Simulation summary

Compound & Symmetry & System & Theory & Remark & Result \\
\hline
Ba2MgGa2P4 & C2/m & Mg on Ga's site, in the growth that favours it most & r²SCAN with HSE06 band edges & - & formation energy E_f of the defect with charge +1 for a Fermi level at the top of the valence band -0.51 eV; formation energy E_f of the defect with charge -1 for a Fermi level at the top of the valence band 0.65 eV \\
β-GaAlO3 & - & silicon on the gallium site (Si_Ga), Δμ at the growth limit of lowest defect ΔHf & r²SCAN with HSE06 band edges & - & formation energy E_f of the defect with charge +1 for a Fermi level at the top of the valence band -3.02 eV; formation energy E_f of the defect with charge 0 for a Fermi level at the top of the valence band 2.06 eV \\
Ag3Sn2Si3P6 & I-43m & interstitial H, in the growth that favours it most & r²SCAN with HSE06 band edges & further charges may be stable & formation energy E_f of the defect with charge +1 for a Fermi level at the top of the valence band 1.61 eV; formation energy E_f of the defect with charge -1 for a Fermi level at the top of the valence band 1.81 eV \\
Mg3HgTe4 & P-43m & missing tellurium atom (v_Te), Δμ at the growth limit of lowest defect ΔHf & r²SCAN+rVV10 with HSE06 band edges & further charges may be stable & formation energy E_f of the defect with charge +2 for a Fermi level at the top of the valence band 0.49 eV; formation energy E_f of the defect with charge 0 for a Fermi level at the top of the valence band 2.32 eV \\